Simulation summary

Compound	Symmetry	Method	Remark	Result
SnFeAg2Se4	Pmn21	r2SCAN+rVV10	-	nearest neighbours (Fe–Se) 2.40 Å; nearest neighbours (Sn–Se) 2.56 Å; nearest neighbours (Ag–Se) 2.61 Å
HfBaSi3O9	P-6c2	r²SCAN	without LO-TO splitting	highest zone-center phonon 1127 cm-1